First-principles data

| Compound | Symmetry | Functional | Remark | Result |
|---|---|---|---|---|
| Te3Se | P3m1, #156 | r2SCAN+rVV10 | - | volume of the conventional unit cell (12 atoms) 370.6 Å³ |
| CuAu-ordered Al0.5Ga0.5As | P-4m2, #115 | PBEsol | doubtful | cell volume (4 atoms) 91.25 Å³ |
| intermetallic ZnPt2Ga | I4/mmm, #139 | WC | - | conventional cell volume (Z = 2) 114.9 Å³ |
| ordered Nb0.5Ta0.5O2 | Cm, #8 | PBE+D3(BJ) | - | unit cell volume (12 atoms) 148.3 Å³ |